r2SCAN+U predicts that FeAlO3 in R-3, #148 has a magnetic moment of 0.00 μB/formula unit.

r2SCAN+U predicts that Cs4Mn3(AsF6)F9 in P21/m, #11 has a magnetic moment of 0.00 μB/formula unit.

r2SCAN predicts that LaCd2SbO6 in P21, #4 has a magnetic moment of 0.00 μB/formula unit.

r2SCAN+rVV10 gives CsTaS5 in P21, #4 a magnetic moment of 0.00 μB/formula unit.